First-principles data

We ran GGA-PBEsol on Fe₃Ni₇ [C2/m] and found that its unit-cell volume is 213.0 Å³ and its number of atoms in the cell is 20. We ran PET-MAD-S 1.6 (machine-learned potential) on HfTiSi₂ [Pmc2₁] and found that its unit cell volume (8 atoms) is 127.6 Å³. When Sc₅Pd₂Pt₈Al₅ [I4/m] is calculated with GGA-PBE, the unit cell volume (Z = 2) is 653.2 Å³. When Sc₄Co₂Ru [R3̄m] is calculated with r²SCAN, the unit cell volume (hexagonal axes) is 366.7 Å³, the number of formula units Z is 3 and the volume per atom is 17.46 Å³. We ran r²SCAN on Ba₃SrTa₂O₉ [P3̄m1] and found that its cell volume (15 atoms) is 234.0 Å³. We ran r2SCAN+rVV10 on hexagonal V₂N and found that its cell volume V is 92.43 Å³ and its number of formula units Z is 3. When Ta₂ZrCN₂ [Pm] is calculated with MACE-MPA-0 (machine-learned potential), the cell volume is 73.62 Å³ and the number of atoms in the cell is 6. We ran HSE06 on Ba₃Mg₆Pt₃AgAu₂ [Fmm2] and found that its conventional cell volume is 1468 Å³ and its number of formula units Z is 4. We ran r²SCAN on Be₂SeS [I4̄2d] and found that its cell volume (16 atoms) is 252.2 Å³ and its volume per atom is 15.76 Å³. We ran r2SCAN+D3(BJ) on Bi₂TeSe₃Cl₈ [P1] and found that its unit cell volume (14 atoms) is 428.6 Å³. When Pt₃Ga₂Al₄ [P3̄m1] is calculated with r²SCAN, the unit cell volume (9 atoms) is 154.9 Å³. We ran r²SCAN on ScIn₂GaN₄ [Pmn2₁] and found that its unit cell volume is 226.1 Å³, its number of formula units Z is 2 and its volume per atom is 14.13 Å³. We ran r2SCANh on BaBi₂HfO₆ [R3] and found that its cell volume V (hexagonal axes, 30 atoms) is 479.7 Å³ and its volume per atom is 15.99 Å³. When La₂Ni₃Ge [R3̄m] is calculated with r²SCAN, the unit-cell volume (hexagonal axes, Z = 3) is 313.9 Å³. We ran GGA-PBE on α-Si₃N₄ [P31c] and found that its unit cell volume is 299.0 Å³, its number of formula units Z is 4 and its volume per atom is 10.68 Å³. We ran PET-OMat-S (machine-learned potential) on Cu₃PtGa₄ [P4/mmm] and found that its cell volume V is 114.8 Å³ and its number of formula units Z is 1. When NdZr3Ta2 [P21/m] is calculated with r²SCAN, the volume of the unit cell is 1693 Å³ and the number of atoms in the cell is 72. When Ba₂ScSnO₆ [Fm3̄m] is calculated with GGA-PBEsol, the cell volume (Z = 4) is 568.3 Å³. We ran LDA on Li2AuAgSn2 [P-6m2] and found that its cell volume V is 110.4 Å³ and its number of formula units Z is 1. We ran r2SCAN+rVV10 on BiPtI [F-43m] and found that its volume of the conventional unit cell (Z = 16) is 1524 Å³. We ran r²SCAN on SiB6S4 [P-3m1] and found that its volume of the conventional unit cell is 345.6 Å³, its number of atoms in the cell is 22 and its volume per atom is 15.71 Å³. We ran GGA-PBEsol on NbMoCN [P3m1] and found that its unit cell volume is 42.00 Å³, its number of formula units Z is 1 and its volume per atom is 10.50 Å³. We ran r²SCAN on Mn₂CuAl₃ [C2/m] and found that its conventional cell volume is 163.2 Å³ and its number of atoms in the cell is 12. We ran rev-vdW-DF2 on dimorphite (As4S3) [Pnma] and found that its conventional cell volume is 735.8 Å³ and its number of atoms in the cell is 28.